DFT results

Within r²SCAN, Ag1 In3 Ir1 Pt1 Y3 [P-6] is found to have an interband ε2 (3 eV) of 13 and an interband ε2 (5 eV) of 6.4.
Within r²SCAN, C3 V2 Zr2 [C2/m] is found to have a unscreened plasma energy of free electrons of 3.10 eV, a least unscreened plasma energy over polarisations of 3.02 eV, a lowest plasmon of 17.93 eV, a sunlight absorbed by an opaque piece of 47 %, a daylight through a 10 nm film of 27 % and a width of hyperbolic range of 0.00 eV.
La1 Pr1 S4 Tl2 [P2/m] was studied in r2SCAN+rVV10, where its nearest neighbours (Pr–S) equals 2.87 Å, its nearest neighbours (La–S) equals 2.89 Å and its nearest neighbours (Tl–S) equals 3.24 Å.
Within r²SCAN, Co1 H5 Sr2 [I4mm] is found to have a distance to the next valence band of 1.27 eV.
Within r2SCAN+rVV10, Cl3 Y2 [C2/m] (temperature: 600 K) is found to have a lattice thermal conductivity (a) of 1.2 W/(m K), a lattice thermal conductivity (b) of 3.0 W/(m K) and a lattice thermal conductivity (c) of 1.3 W/(m K).
Within r²SCAN, Ag4Se2S [C2/m] is found to have an interband ε2 (0.5 eV) of 6.4, an interband ε2 (0.75 eV) of 5.8, an interband ε2 (1 eV) of 6.5, an interband ε2 (1.25 eV) of 6.1, an interband ε2 (1.5 eV) of 6.0 and an interband ε2 (2 eV) of 6.6.
La3 Ni7 Si4 [C2/m] was studied in r²SCAN, where its interband ε2 (0.5 eV) equals 63, its interband ε2 (0.75 eV) equals 48, its interband ε2 (1 eV) equals 36, its interband ε2 (1.25 eV) equals 29, its interband ε2 (1.5 eV) equals 26 and its interband ε2 (2 eV) equals 18.
O12 Ra4 Sn1 Ti2 Zr1 [R-3m] (start: r²SCAN, carriers: holes) was studied in G0W0@r2SCAN, where its assured density-of-states mass of the holes by G0W0 equals 1.62 mₑ, its complexity factor of the holes by G0W0 equals 2.0 and its assured complexity factor of the holes by G0W0 equals 2.0.